Computed values

Compound & Space group & Theory & Remark & Result \\
\hline
CsMgBr₃ & P6₃/mmc, no. 194 & PET-MAD-S 1.6+D3(BJ) (machine-learned potential) & - & volume of the unit cell 319.5 Å³; number of formula units Z 2 \\
AgLi & No. 187 & DFT (r2SCAN) & - & volume of the unit cell (2 atoms) 32.51 Å³; volume per atom 16.26 Å³ \\
SnLa$_2$Sb$_2$Te$_3$ & No. 129 & DFT (PBEsol) & - & volume of the unit cell (Z = 2) 482.7 Å³; volume per atom 30.17 Å³ \\
C$_{28}$H$_{16}$N$_2$ & No. 15 & HSE06+D3(BJ) & doubtful: the cell isn't fully relaxed & volume of the unit cell (184 atoms) 1859 Å³ \\
SnCaSe$_2$ & No. 123 & PET-MAD-S 1.6+D3(BJ) (machine-learned potential) & - & volume of the unit cell 105.3 Å³; number of formula units Z 1; volume per atom 26.33 Å³ \\
Co3InN & Pm-3m & GAM & - & volume of the unit cell (5 atoms) 58.11 Å³ \\
Zr$_2$Ag & No. 65 & DFT (PBE) & - & volume of the unit cell (12 atoms) 251.9 Å³ \\
FeNaK$_3$Cl$_6$ & No. 5 & r²SCAN+U+rVV10 & - & volume of the unit cell (22 atoms) 752.4 Å³ \\